Calculated properties

When trigonal Ba₂Cr₇Ga₂O₂₂Sn₂Zn₂ in #164 (600 K) is calculated with r2SCAN+U, the median velocity of phonons carrying heat along the best-conducting direction is 2.0 km/s and the median lifetime of phonons carrying heat along the best-conducting direction is 4.5 ps.
When rhombohedral BaI₆In₂ in #146 is calculated with r2SCAN+rVV10, the net magnetization is 0.00 μ_B/atom.
When Mg5In4Sn2 in Pbam is calculated with r2SCAN meta-GGA, the Bader volume averaged over Mg sites is 8.3 Å^3, the Bader volume averaged over In sites is 35.1 Å^3 and the Bader volume averaged over Sn sites is 40.7 Å^3.
When MnFeGa in P63/mmc is calculated with r2SCAN meta-GGA, the magnetization is 1.75 T and the spin polarization at the Fermi level is 70 %.
When triclinic MoV₃W₃ in #2 is calculated with r2SCAN meta-GGA, the electric field gradient Vzz at Mo is -1.85 ×10²¹ V/m², the asymmetry parameter of the electric field gradient at Mo is 0.19, the magnitude of CQ(Mo) is 0.983 MHz and the highest Mo NQR frequency is 0.293 MHz.
We ran r2SCAN with spin–orbit coupling on rhombohedral Co₉LaZr₂ in #166 and found that its MCA constant is 0.54 MJ/m³, its magnetic anisotropy ΔE is 0.064 meV per magnetic atom, its anisotropy field is 1.7 T, its hardness parameter κ is 1.03, its theoretical limit of the magnetic energy product (BH)_max is 129 kJ/m³ and its spin magnetization is 0.81 T.
We ran r2SCAN meta-GGA on NdBO3 in P-1 and found that its me* (17° from [10−1]) is 2.1 m₀, its me* (16° from [101]) is 2.8 m₀ and its effective electron mass at 15° to the b* axis is 3.8 m₀.
When Ti2RhN in R-3m is calculated with r2SCAN meta-GGA, the ratio of absorption cross-section to particle volume for a small sphere suspended in water at wavelengths of 400 to 700 nm is 14 μm²/μm³ and the ratio of absorption cross-section to particle volume for a small sphere suspended in water at wavelengths of 700 to 1350 nm is 4.2 μm²/μm³.